Calculated properties

formula  space group  functional  remark  result
tetragonal Cs4Al3F13 (cesium aluminum fluoride)  P4/mmm, #123  r2SCAN meta-GGA  -  volume of the unit cell 319.0 Å³; number of atoms in the cell 20; volume per atom 15.95 Å³
orthorhombic In2AlP2As  Imm2, #44  PET-OMAD-S (machine-learned potential)  -  volume of the unit cell 293.6 Å³; number of formula units Z 2
orthorhombic Ba2LaCu3O7  -  DFT (PBEsol)  -  volume of the unit cell (13 atoms) 175.2 Å³
Pt4PdNi5  P4/mmm  EAM (force field)  -  volume of the unit cell (Z = 1) 126.8 Å³
tetragonal LaGeSn  I-4m2, #119  r2SCAN meta-GGA  -  volume of the unit cell (Z = 4) 329.7 Å³
γ-CuI  F-43m  DFT (PBEsol)  -  volume of the unit cell (8 atoms) 209.9 Å³; volume per atom 26.23 Å³
orthorhombic NaAlH4 (sodium aluminum hydride)  Cmcm, #63  r2SCAN+D3(BJ)  -  volume of the unit cell 303.4 Å³; number of atoms in the cell 24
monoclinic Bi2InSbS2Te4  Pm, #6  PBE+D3(BJ)  -  volume of the unit cell (10 atoms) 294.3 Å³
LuGa3Al2P6  P3m1  MACE-MPA-0 (machine-learned potential)  -  volume of the unit cell (Z = 1) 264.5 Å³
yavapaiite-type BaHfP2O8  -  PET-OMat-S (machine-learned potential)  -  volume of the unit cell (24 atoms) 370.3 Å³
rhombohedral NaCa2C6S2  R3m, #160  r2SCAN meta-GGA  -  volume of the unit cell (hexagonal axes) 508.2 Å³; number of formula units Z 3
bixbyite In2O3  Ia-3  LAK  -  volume of the unit cell (Z = 16) 1077 Å³
monoclinic MgTl2SiTeSe3  Cm, #8  HSE06 hybrid DFT  -  volume of the unit cell (16 atoms) 467.1 Å³
orthorhombic Cs2Cu2W3O12 (cesium copper tungsten oxide)  P2_12_12_1, #19  r2SCAN+U  -  volume of the unit cell 1304 Å³; number of formula units Z 4
rhombohedral TiRuO3 (titanium ruthenium oxide)  R3c, #161  SevenNet-l3i5 (machine-learned potential)  doubtful: it relaxed to a cell whose proportions differ from the given one's by over 8%  volume of the unit cell (hexagonal axes) 313.0 Å³; number of formula units Z 6
orthorhombic ZrMo2CN2  Imm2, #44  PET-OMat-S (machine-learned potential)  -  volume of the unit cell (Z = 2) 133.2 Å³
WO3  P4/nmm  MACE-MPA-0 (machine-learned potential)  -  volume of the unit cell (8 atoms) 115.7 Å³; volume per atom 14.46 Å³
orthorhombic intermetallic Y3In11  Immm, #71  r2SCAN meta-GGA  -  volume of the unit cell 724.6 Å³; number of atoms in the cell 28
monoclinic B3AsO6  C2, #5  r2SCAN meta-GGA  -  volume of the unit cell 214.8 Å³; number of atoms in the cell 20
orthorhombic ZnAl2O4 (zinc aluminum oxide)  Cmcm, #63  DFT (PBEsol)  -  volume of the unit cell 243.4 Å³; number of atoms in the cell 28; volume per atom 8.693 Å³
orthorhombic K2Mg3GeP4  C222, #21  PET-OMat-S (machine-learned potential)  -  volume of the unit cell (Z = 2) 505.1 Å³; volume per atom 25.26 Å³
tetragonal intermetallic MgIn8  I4/mmm, #139  r2SCAN+rVV10  -  volume of the unit cell 447.3 Å³; number of formula units Z 2
tetragonal Ti4HfC4 (titanium hafnium carbide)  I4/m, #87  DFT (PBEsol)  -  volume of the unit cell 207.5 Å³; number of atoms in the cell 18
tetragonal CsLuCl4 (cesium lutetium chloride)  P4_2/nmc, #137  DFT (PBEsol)  -  volume of the unit cell 468.1 Å³; number of formula units Z 2
ilmenite NiTiO3  R-3  B3LYP  not the ground state  volume of the unit cell (hexagonal axes, Z = 6) 309.4 Å³
4H-Cu  P63/mmc  MS-B86bl  -  volume of the unit cell 45.80 Å³; number of atoms in the cell 4
monoclinic CaSb4O9  P2/c, #13  HSE06 hybrid DFT  -  volume of the unit cell 385.8 Å³; number of formula units Z 2
trigonal Sb2Te3  P-3m1, #164  rev-vdW-DF2  -  volume of the unit cell 167.6 Å³; number of formula units Z 1; volume per atom 33.52 Å³
trigonal Pd2HfSe2S4  P-3m1, #164  r2SCAN+rVV10  -  volume of the unit cell (Z = 1) 192.7 Å³
tetragonal In2SiO  I-42d, #122  BEEF-vdW  -  volume of the unit cell (16 atoms) 359.8 Å³; volume per atom 22.49 Å³
tetragonal CsZn4Sb3 (cesium zinc antimonide)  P4/mmm, #123  r2SCAN+rVV10  -  volume of the unit cell (Z = 1) 217.8 Å³; volume per atom 27.22 Å³
hexagonal Mo2ZrN3 (molybdenum zirconium nitride)  P-6m2, #187  PET-MAD-S 1.6 (machine-learned potential)  -  volume of the unit cell (12 atoms) 127.0 Å³